film of Ag (111) (Fm-3m) on Zr<sub>2</sub>N<sub>2</sub>S (0001) (P6<sub>3</sub>/mmc) | r²SCAN+rVV10 (remark: this method failed a lab check: work of separation) | work of separation 1.00 J/m²
brannerite-type CdV<sub>2</sub>O<sub>6</sub>, 300 K | DFT-r2SCAN | lattice thermal conductivity (a) 3.0 W/(m K) | lattice thermal conductivity (b) 7.0 W/(m K) | lattice thermal conductivity (c) 3.3 W/(m K)
Ag4 As1 Se5 (I4) | DFT-r2SCAN | band centre from the Fermi level (filled shells, Se 4p) -3.07 eV
Cs4Ag2VPS8 (P-1) | DFT-HSE06 | density 3.42 g/cm³
Ba2 O8 V3 Y1 (Pmmm) | r²SCAN+U | log moment slope with log volume 0.58 | hydrostatic bulk modulus 132 GPa
C1 Mo1 N1 Ru1 (Amm2) | DFT-HSE06 | volume 9.9 Å³/atom
Ag2W2O7 (P-1), O vacancy, site 2i at 0.17 0.51 0.7 | r²SCAN with HSE06 band edges (remark: further charges may be stable) | zero phonon line (hole capture at charge 0) 1.80 eV | relaxation energy (hole capture at charge 0) 0.66 eV | mean phonon energy (hole capture at charge 0) 46 meV | lower bound on the Huang Rhys factor (hole capture at charge 0) 14.5 | classical barrier to nonradiative capture (hole capture at charge 0) 0.49 eV | emission peak if radiative (hole capture at charge 0) 1.14 eV
Cl4 Cs2 Eu1 (I4/mmm) | r²SCAN+rVV10 | electron density of states mass 0.44 m_e | effective density of conduction states at 300 K 7.2e+18 per cm³ | distance to the next conduction band of its spin 0.00 eV | distance to the conduction bottom of the other spin 0.05 eV | hole mass 20 m_e | hole density of states mass 17 m_e